crystal & space group & method & mass-specific isochoric heat capacity at 298 K [J/g·K] \\
\hline
Na$_4$Ga$_3$Ge$_3$O$_{12}$BH$_4$ & P$\bar{4}$3n & DFT-r2SCAN & 0.635 \\
CrSb$_3$P$_6$O$_{24}$ & R3 & r2SCAN+U & 0.542 \\
Mo$_3$Sc$_2$O$_{12}$ & Pbcn & DFT-r2SCAN & 0.551 \\
Co(HSeO$_3$)$_2$·2H$_2$O & P2$_1$/c & r2SCAN+U+rVV10 & 0.697 \\
KMoO$_6$As & Pnma & DFT-r2SCAN & 0.541 \\
GaCuSeS & Cc & DFT-r2SCAN & 0.377 \\
CdAg$_4$Ge$_2$S$_7$ & Cc & DFT-r2SCAN & 0.351 \\
MnZnSeS & R3m & DFT-r2SCAN & 0.401 \\
V$_2$NbTaO$_6$ & R3 & r2SCAN+U & 0.410 \\
spinel Sc$_2$MgTe$_4$ & - & r2SCAN+rVV10 & 0.267 \\
ScKH$_2$As$_2$O$_8$ & C2/c & DFT-r2SCAN & 0.638 \\
TlNa$_5$F$_8$ & I$\bar{4}$ & DFT-r2SCAN & 0.665 \\
α-AlNaO$_2$ & - & DFT-r2SCAN & 0.870 \\
Pr$_2$O$_2$Te & I4/mmm & DFT-r2SCAN & 0.247 \\
TmTlTe$_2$ & R$\bar{3}$m & r2SCAN+rVV10 & 0.156 \\